DFT results

Calculations on Zr2AlIn (space group Pmmm) with DFT-LDA yield a ΔE_f of -0.43 eV atom⁻¹.
Calculations on Ti5Fe4Ni (space group P4/mmm) with r²SCAN yield an atomic volume of 13.1 A^3/atom.
Calculations on La8GeSe7 (space group Fm-3m) with r²SCAN+rVV10 yield a stiffness coefficient c11 of 180 GPa, a stiffness coefficient c12 of 20.0 GPa and a stiffness coefficient c44 of 22.6 GPa.
Calculations on rhombohedral Bi2Te3 (space group R-3m) (+3% uniaxial strain along [11-20]) with HSE06+D3(BJ) yield a wavenumber of the lowest-lying optical phonon at the Brillouin zone centre (negative if imaginary) of 43.64 1/cm.
With r²SCAN + spin-orbit coupling, we obtain for holes in Li2CeN2 (space group P-3m1) (remark: The undoped crystal's own electrons and holes change the coefficient by 10 μV/K or more up to 10¹⁸ per cm³ at 900 K, and the second set's often at heavier doping and lower temperature too. Those values hang on the gap, and on giving electrons and holes the same relaxation time. r2SCAN usually makes a gap too narrow. HSE06 gives these bands a gap of 2.68 eV) a Seebeck coefficient at 900 K and a carrier concentration of 1e+18 cm⁻³ of 771 uV/K, a Seebeck coefficient at 900 K and a carrier concentration of 1e+19 cm⁻³ of 584 uV/K, a Seebeck coefficient at 900 K and a carrier concentration of 1e+20 cm⁻³ of 390 uV/K and a Seebeck coefficient at 900 K and a carrier concentration of 1e+21 cm⁻³ of 217 uV/K.
Calculations on La2ScP3 (space group P-3m1) with r²SCAN yield an imaginary part of the dielectric constant due to interband transitions at 0.5 eV of 3.5, an imaginary part of the dielectric constant due to interband transitions at 0.75 eV of 10, an imaginary part of the dielectric constant due to interband transitions at 1 eV of 11, an imaginary part of the dielectric constant due to interband transitions at 1.25 eV of 9.9, an imaginary part of the dielectric constant due to interband transitions at 1.5 eV of 10 and an imaginary part of the dielectric constant due to interband transitions at 2 eV of 9.5.
Calculations on WMoS3Se (space group P3m1) (+1.2% uniaxial strain along [0001]) with DFT-LDA yield an atomic volume of 17.7 A^3/atom.
Calculations on In 3d5/2 core-level photoemission in InSbS3 (space group Pnma) with HSE yield a binding energy with respect to the top of the valence band of 440.68 eV.
Calculations on C28H24CoN6O8 (space group P-1) with r²SCAN+rVV10 yield a nearest-neighbour H–O distance of 0.97 angstrom, a nearest-neighbour N–H distance of 1.01 angstrom, a nearest-neighbour H–C distance of 1.08 angstrom, a nearest-neighbour N–C distance of 1.16 angstrom, a nearest-neighbour C–O distance of 1.25 angstrom and a d_NN(C–C) of 1.38 angstrom.
Calculations on Sr2Ag3ZnAl4 (space group P-4m2) with r²SCAN yield an average net Bader charge per Sr atom of 1.38 e, an average net Bader charge per Ag atom of -1.70 e, an average net Bader charge per Zn atom of -0.80 e and an average net Bader charge per Al atom of 0.79 e.
With r²SCAN, we obtain for Ni5Pt6 (space group P2/m) an abs(m_spin) on Pt (SOC) of 0.38 Bohr magnetons and a total spin magnetic moment with spin-orbit coupling of 6.72 μB per formula unit.
With r²SCAN, we obtain for La2Cu3AgAs4 (space group P-4m2) a L* (CIELAB colour) of 76, a CIE a* of 1, a CIE 1976 b* coordinate of -1 and a C*_ab of 1.
With GGA-PBEsol, we obtain for Sc2Co3Ga (space group R-3m) (under 10 GPa) an atomic volume of 12.9 A^3/atom.
Calculations on ScCu2Zn (space group P4/mmm) with r²SCAN yield an incompressibility of 109 GPa.
Calculations on Co2MnIn (space group P4/mmm) with r²SCAN yield a partial DOS of Co 3d states at E_F per eV and Co atom of 0.75, a partial DOS of Mn 3d states at E_F per eV and Mn atom of 0.40, a partial DOS of In 5s states at E_F per eV and In atom of 0.006 and a partial DOS of In 5p states at E_F per eV and In atom of 0.16.
With r²SCAN shifted to the HSE06 gap, we obtain for KPH2S2 (space group C2/c) an index of refraction at 589 nm for light polarized 42° from the c-axis of 1.70, a refractive index n_b at 589 nm of 1.78 and an index of refraction at 14° to the a-axis for a wavelength of 589 nm of 1.98.
Calculations on Bi2ZnB2O7 (space group Pba2) (geometry optimized with r2SCAN) with G0W0 and the Bethe-Salpeter equation, for the lowest exciton, which may be dark or indirect (remark: estimated for the indirect exciton, with the direct one at 4.16 eV) yield a computed optical bandgap of 3.97 eV. In the lab, Bi2ZnB2O7 (phase not stated) shows a band gap of 3.03 eV.
With HSE, we obtain for Cs2RbKCl4 (space group P2/m) a computed band gap of 6.20 eV.
With r²SCAN, we obtain for CsIO3 (space group R3m) (-1.6% biaxial strain in the (0001) plane) (remark: without LO-TO splitting) a highest phonon wavenumber at q = 0 (without LO–TO splitting) of 770 1/cm.
With r²SCAN, we obtain for Ir3Ga2S2 (space group R-3m) an atomic volume of 16.1 A^3/atom.
Calculations on Ba2InRuO6 (space group Fm-3m) with r²SCAN yield a Ba-site V_zz of 0.187 ×10²¹ V/m², a η_Q(Ba) of 0.00, a Ba quadrupolar coupling magnitude of 1.07 MHz, a max. NQR freq. (Ba) of 0.533 MHz, an In-site V_zz of -0.015 ×10²¹ V/m² and a η_Q(In) of 0.00.
Calculations on VRh3 (space group P63/mmc) with r²SCAN yield a reflectance at 450 nm of 74 %, a reflectance at 550 nm of 73 %, a reflectance at 633 nm of 73 % and a reflectance at 650 nm of 72 %.
Calculations on farringtonite Mg3(PO4)2 (space group P21/c) with r²SCAN+rVV10 yield a computed band gap of 5.88 eV.
With r²SCAN, we obtain for Ca4LaTe5 (space group I4/m) a net magnetization of 0.00 μB per atom.